Computed values

| compound | symmetry | theory | remark | result |
|---|---|---|---|---|
| ZrHf2TiO8 | C222 | PBE+U | - | unit cell volume 332.3 Å³; number of formula units Z 2 |
| Ba2CaRuO6 | I4/m | HSE | not the ground state | unit cell volume (Z = 2) 288.9 Å³ |
| VS2 | P31m | r2SCAN+rVV10 | - | unit cell volume 159.3 Å³; number of formula units Z 3 |
| orthorhombic neodymium gallate | - | r2SCANh | - | unit cell volume (Z = 4) 229.6 Å³ |
| Ru10CuPd | P-6m2 | GGA-PBEsol | - | unit cell volume 159.8 Å³; number of formula units Z 1 |
| Ru2NiCu | R-3m | PET-OMat-S (machine-learned potential) | - | unit cell volume (hexagonal axes) 153.1 Å³; number of formula units Z 3; volume per atom 12.76 Å³ |
| Ca3TeSe2 | Immm | r2SCAN+rVV10 | - | unit cell volume (12 atoms) 334.1 Å³ |
| Nb11Os | Immm | MACE-MPA-0 (machine-learned potential) | - | unit cell volume 426.0 Å³; number of formula units Z 2 |
| ZrZn2 | P-62m | r²SCAN | - | unit cell volume (Z = 3) 151.4 Å³ |
| KSc35As28Te14 | P-3 | r²SCAN | - | unit cell volume (Z = 1) 1984 Å³; volume per atom 25.44 Å³ |
| Pb5Ru8O26 | R-3m | r²SCAN | - | unit cell volume (hexagonal axes) 1577 Å³; number of formula units Z 3; volume per atom 13.48 Å³ |
| NaMoRe2O6 | P-1 | r²SCAN | - | unit cell volume (Z = 6) 662.4 Å³ |
| NbV4Rh | F-43m | optPBE-vdW | - | unit cell volume 347.9 Å³; number of formula units Z 4 |
| CdAlSbSe | Pmn2_1 | r²SCAN | - | unit cell volume (Z = 2) 231.0 Å³ |
| Y2Cr4Al3C3 | C2/m | r²SCAN | - | unit cell volume (Z = 2) 331.2 Å³ |
| BaCaPb | Pnma | r²SCAN | - | unit cell volume 466.7 Å³; number of formula units Z 4 |
| Ca2ReRh3 | R-3m | SevenNet-0 (machine-learned potential) | - | unit cell volume (hexagonal axes, 18 atoms) 334.2 Å³ |
| CsLiO | P2_1/c | r2SCAN+rVV10 | - | unit cell volume 228.0 Å³; number of atoms in the cell 12; volume per atom 19.00 Å³ |
| Ca2SeSO2 | R3m | SevenNet-l3i5 (machine-learned potential) | - | unit cell volume (hexagonal axes) 366.6 Å³; number of formula units Z 3 |
| WRuO4 | Cmmm | PET-OMAD-S (machine-learned potential) | - | unit cell volume 129.1 Å³; number of formula units Z 2; volume per atom 10.76 Å³ |
| CsCaSb | P4/nmm | HSE | - | unit cell volume 262.9 Å³; number of formula units Z 2 |
| CaNiBN | P4/nmm | r²SCAN | - | unit cell volume 93.71 Å³; number of formula units Z 2 |
| Ba3MnP3 | Cmce | GGA-PBE | - | unit cell volume 1699 Å³; number of atoms in the cell 56; volume per atom 30.34 Å³ |
| C10H16BrN3 | Cc | r2SCAN+rVV10 | - | unit cell volume 1162 Å³; number of formula units Z 4 |